1. SrAlRuO5 [C2/c]: r2SCAN shear modulus 51 GPa, Young's modulus 135 GPa